- δ-HfN: r²SCAN volume of the conventional unit cell 92.64 Å³, number of atoms in the cell 8